Calculated properties

Crystal; Symmetry; Case; Method; Result
hexagonal Laves phase FeBe2; -; -; r²SCAN; "ρλ along the worst axis 14.1 ×10⁻¹⁶ Ω m²; spin polarization of the current 47 %"
monoclinic SrCa(O2)2; C2; -; r²SCAN; "Pugh's ratio B/G 2.18; longitudinal sound velocity 6.00 km/s; shear wave velocity 3.20 km/s; average sound velocity 3.58 km/s; TD 443 K; amorphous limit of the lattice thermal conductivity 1.2 W/m-K"
tetragonal Cs2PdZnBr6; I4/mmm; -; PBEsol; CBM effective mass 0.65 m0
ZrWCo; Imma; (121) surface; r²SCAN; surface energy σ 2.59 J m⁻²